First-principles data

Task: estimate the r2SCAN result for GaVO<sub>4</sub> (Pnc2) (remark: without LO-TO splitting).
Answer: top zone-centre optical mode 887 cm-1

Q: What does optB86b-vdW give for Pt<sub>2</sub>AgIn (P4/mmm) (remark: without LO-TO splitting)?
A: The top zone-centre optical mode is 182 cm-1.

Task: estimate the HSE06 result for Zr2Co (I4/mmm) (on the lattice of Ti2Co) (remark: without LO-TO splitting).
Answer: top zone-centre optical mode 303 cm-1

Task: estimate the PBEsol result for Ta<sub>2</sub>NiIrPt<sub>2</sub>Zn<sub>2</sub> (C222) ((001) biaxial strain, ε = +0.8%) (remark: without LO-TO splitting).
Answer: top zone-centre optical mode 224 cm-1

Task: estimate the PBEsol result for ReSi (P2<sub>1</sub>3) (remark: without LO-TO splitting).
Answer: top zone-centre optical mode 448 cm-1

Q: What does EAM (force field) give for Fe<sub>2</sub>Pd<sub>3</sub>Ni (C2/m) (remark: without LO-TO splitting)?
A: The top zone-centre optical mode is 247 cm-1.

Task: estimate the r2SCAN result for Y(BH4)3 (Fm-3c) (remark: without LO-TO splitting).
Answer: top zone-centre optical mode 2444 cm-1

Task: estimate the r²SCAN+rVV10 result for anti-Ruddlesden-Popper Sr4P2O (I4/mmm) (remark: has imaginary modes; without LO-TO splitting).
Answer: top zone-centre optical mode 388 cm-1

Task: estimate the PBEsol result for LiZnSn (F-43m) (remark: without LO-TO splitting).
Answer: top zone-centre optical mode 409 cm-1

Task: estimate the MACE-MPA-0+D3(BJ) (machine-learned potential) result for LiTlO (P6<sub>3</sub>mc) (remark: without LO-TO splitting).
Answer: top zone-centre optical mode 427 cm-1

Task: estimate the SG4 result for HfRuRhIn (F-43m) (remark: without LO-TO splitting).
Answer: top zone-centre optical mode 201 cm-1

Task: estimate the r2SCAN result for LuTe (P-6m2) (remark: without LO-TO splitting).
Answer: top zone-centre optical mode 153 cm-1